Computed values

Calculations on the (0001) surface of MnCo2Al4 (space group R-3m) with DFT-r2SCAN yield an E_vac − EF of 4.10 eV.

With DFT-r2SCAN, we obtain for the (101) surface of LaIr2Ge2 (space group P4/nmm) (ending in half a plane of La over IrGe) an E_vac − EF of 2.97 eV.

Calculations on the (010) facet of Y3SiTe2 (space group No. 71) (outermost layer Y3SiTe2, subsurface Y3SiTe2) with r²SCAN+rVV10 yield an E_vac − EF of 3.18 eV.

Calculations on the (101) facet of Mg2Pt4Pd2B (space group No. 139) (13.9 Å thin film) with DFT-r2SCAN yield an E_vac − EF of 4.97 eV.